Computed values

Calculations on rhombohedral Sr-Pd-Al-Sn compound SrPd4AlSn2 [R-3m] with r²SCAN yield an avg. Bader vol. (Sr) of 20.1 Å3, an avg. Bader vol. (Pd) of 22.4 Å3, an avg. Bader vol. (Al) of 6.7 Å3 and an avg. Bader vol. (Sn) of 22.2 Å3.
With r2SCAN+U, we obtain for orthorhombic UMoO5 (uranium molybdenum oxide) [Pcca] (at 600 K) a median free path of the heat carriers of 9.9 nm, a median group velocity v_g of the heat carriers of 2.7 km/s and a median heat-carrier lifetime of 2.9 ps.
With HSE, we obtain for the (110) surface plane of orthorhombic praseodymium metaphosphate [C2221] (PrO-terminated, with 2 O beneath, from the bulk band edges) (remark: 4f levels left out) a surface electron affinity χ of 0.26 eV.
With r²SCAN, we obtain for tetragonal Al2Ir2NiVTi2 [P-4m2] a rigidity modulus of 106 GPa, a Young's modulus (Y) of 270 GPa, a ν of 0.27, a volumetric mass density of 9.54 g/cm³, a bulk modulus B of 199 GPa and a universal anisotropy factor A_U of 0.63.
Calculations on Ba_Rb in KTP-type RTP (site 4a at 0.12 0.78 0.25) with r2SCAN with HSE06 band edges (remark: further charges may be stable) yield a zero-phonon line (ZPL) for hole capture at q = 0 of 3.73 eV, a lattice reorganization energy λ (h⁺ capture, initial q = 0) of 0.96 eV, a mean energy of the phonons coupled to hole capture by a centre of charge 0 of 97 meV, a lower bound on the Huang–Rhys factor S for hole capture in charge state 0 of 9.9, a classical barrier for nonradiative hole capture in charge state 0 of 2.01 eV and a PL band maximum ħω_max for radiative capture of a VBM hole in charge state 0 of 2.77 eV.
Calculations on Pt4ZnSi3 [Pm] with r²SCAN yield a maximum ρλ over the transport axes of 32.6 ×10⁻¹⁶ Ω m².
Calculations on monoclinic Ba-Mg-Ga compound BaMgGa2 [P21/m] with r²SCAN yield a bare plasma frequency ω_pl of 2.59 eV, an RMS Fermi velocity of 4.40 ×10⁵ m/s, a figure of merit ρ_0λ of 33.6 ×10⁻¹⁶ Ω m², an ω_p,min of 1.34 eV, a largest principal plasma frequency of 3.27 eV and a figure of merit ρλ along the optimal transport axis of 21.1 ×10⁻¹⁶ Ω m².
With r²SCAN, we obtain for tetragonal Cu2LaSbAs [P4/nmm] an imaginary part of the interband dielectric function at 0.5 eV of 29, an imaginary part of the interband dielectric function at 0.75 eV of 27, an imaginary part of the interband dielectric function at 1 eV of 15, an imaginary part of the interband dielectric function at 1.25 eV of 14, an imaginary part of the interband dielectric function at 1.5 eV of 18 and an imaginary part of the interband dielectric function at 2 eV of 20.
Calculations on tetragonal Mn-Co compound Mn2Co [I4/mmm] with r2SCAN with spin–orbit coupling yield a Co orbital magnetic moment (spin quantization axis along c) of 0.046 Bohr magnetons and an orbital moment μ_L of Co for b-axis magnetisation of 0.050 Bohr magnetons.
Calculations on Sb_Te in rhombohedral yttrium sesquitelluride [R-3m] (site 3a at 0 0 0, in the growth that favours it most) with r2SCAN+rVV10 with HSE06 band edges yield a formation energy (charge +1, Fermi level at VBM) of 1.80 eV, a formation energy (charge 0, Fermi level at VBM) of 1.46 eV and a formation energy (charge -1, Fermi level at VBM) of 1.51 eV.
Calculations on AgAuTe4 [P2/c] with r2SCAN+rVV10 yield a G (polycrystalline average) of 21.0 GPa, a Young's modulus of a randomly oriented polycrystal of 52.8 GPa, an isotropic transverse contraction ratio of 0.257, a single-crystal elastic constant C11 of 64.9 GPa, a single-crystal elastic constant C12 of 27.8 GPa and a single-crystal elastic constant C13 of 24.2 GPa.
Calculations on tetragonal Ba-Ag-Ga-Al compound Ba2Ag3Ga4Al [P-4m2] with r²SCAN yield an imaginary part of the interband dielectric function at 0.5 eV of 84, an imaginary part of the interband dielectric function at 0.75 eV of 45, an imaginary part of the interband dielectric function at 1 eV of 30, an imaginary part of the interband dielectric function at 1.25 eV of 24, an imaginary part of the interband dielectric function at 1.5 eV of 19 and an imaginary part of the interband dielectric function at 2 eV of 15.
With r²SCAN, we obtain for trigonal BaCaBe2B2O6F2 [P-3c1] an effective mass of conduction electrons within the a–b plane of 0.62 m₀ and an electron effective mass m_e* along the c direction of 0.53 m₀.
With r²SCAN, we obtain for neutral V_Al in triclinic Na2AgAl13Te20 (sodium silver aluminum telluride) [P1] (remark: unsure) a total magnetic moment change ΔM upon vacancy formation of 0.00 Bohr magnetons.
With HSE, we obtain for CaFe4(PO4)4 [P1] a largest absolute integrated magnetization in any Fe atomic sphere of 3.89 Bohr magnetons and a largest absolute integrated magnetization in any O atomic sphere of 0.12 Bohr magnetons.
Calculations on rhombohedral Rb2PbSe2O6 [R-3m] with HSE yield a calculated bandgap energy of 4.33 eV.
With HSE06 with spin–orbit coupling, we obtain for holes in orthorhombic AlSrB3O7 [Cmme] a Seebeck coefficient at 900 K and a carrier concentration of 1e+18 cm⁻³ of 816 μV K⁻¹, a Seebeck coefficient at 900 K and a carrier concentration of 1e+19 cm⁻³ of 618 μV K⁻¹, a Seebeck coefficient at 900 K and a carrier concentration of 1e+20 cm⁻³ of 420 μV K⁻¹ and a Seebeck coefficient at 900 K and a carrier concentration of 1e+21 cm⁻³ of 226 μV K⁻¹.
Calculations on I4/mmm Gd2BiO2(101) on R-3c Ga2O3(01-12) with r2SCAN+rVV10 (remark: this method failed a lab check: work of separation) yield a work of separation (WoS) of 1.80 J m⁻².
With r2SCAN+rVV10, we obtain for rhombohedral InTlBrCl [R3m] a mean atoms-in-molecules (AIM) charge on Tl of 0.69 e, a mean atoms-in-molecules (AIM) charge on In of 0.75 e, a mean atoms-in-molecules (AIM) charge on Br of -0.69 e and a mean atoms-in-molecules (AIM) charge on Cl of -0.75 e.
With r2SCAN+U, we obtain for infinite-layer FeSrO2 a mean atoms-in-molecules (AIM) charge on Sr of 1.57 e, a mean atoms-in-molecules (AIM) charge on Fe of 1.25 e and a mean atoms-in-molecules (AIM) charge on O of -1.41 e.
Calculations on orthorhombic Ta-Nb-Co compound Ta3NbCo2 [Fmm2] with r²SCAN yield a mean atoms-in-molecules (AIM) charge on Ta of 0.62 e, a mean atoms-in-molecules (AIM) charge on Nb of 0.71 e and a mean atoms-in-molecules (AIM) charge on Co of -1.28 e.
With r²SCAN, we obtain for La2AgAuGe2 [P3m1] a bulk modulus of 80 GPa.
Calculations on tetragonal CCOC [I4/mmm] with r²SCAN yield a Pugh ratio (K/G) of 1.54, a speed of longitudinal sound waves of 5.41 km/s, a transverse acoustic velocity of 3.19 km/s, an average speed of sound of 3.54 km/s, a Debye temperature of 417 K and a minimum lattice thermal conductivity κ_min of 1.0 W m-1 K-1.
With SevenNet-l3i5+D3(BJ) (machine-learned potential), we obtain for monoclinic fergusonite lutetium orthoniobate a formation energy per atom of -3.17 eV/atom.